First-principles data

crystal & space group & case & method & remark & result \\
\hline
half-Heusler MnCoTe & - & -1.5% [111] uniaxial strain & r²SCAN & - & softest optical mode frequency at q = 0 (negative if unstable) 185.6 1/cm \\
Fe$_3$MnB$_2$ & Fmm2 & - & GGA-PBEsol & - & softest optical mode frequency at q = 0 (negative if unstable) 185.3 1/cm \\
Al4PSb3 & I-42m & on the lattice of Al4AsSb3 & MACE-MPA-0 (machine-learned potential) & - & softest optical mode frequency at q = 0 (negative if unstable) 77.13 1/cm \\
MgZn$_5$S$_4$Se$_2$ & P3m1 & +1% equibiaxial strain in (0001) & r²SCAN & - & softest optical mode frequency at q = 0 (negative if unstable) 36.50 1/cm; average ε$_∞$ 5.383; n$_∞$ (orientational average) 2.320; n$_e$ − n$_o$ -0.019 \\
cubic Cs2NaAlF6 & Fm-3m & -2% biaxial strain in the (001) plane & HSE & - & softest optical mode frequency at q = 0 (negative if unstable) 78.80 1/cm \\
Rb$_2$VCl$_3$F & Immm & - & HSE & not the ground state & softest optical mode frequency at q = 0 (negative if unstable) 47.24 1/cm \\
Ta$_2$MoN$_3$ & R32 & - & HSE12s & - & softest optical mode frequency at q = 0 (negative if unstable) 185.9 1/cm \\
MgSc$_2$Ni & P4/mmm & - & HSE & - & softest optical mode frequency at q = 0 (negative if unstable) 131.4 1/cm \\